{"formula": "cubic AlCa2Li", "sg": "Fm-3m", "xc": "r²SCAN", "calcium 3d density of states at the Fermi energy per eV per calcium atom": 0.48, "aluminum 3p density of states at the Fermi energy per eV per aluminum atom": 1.26}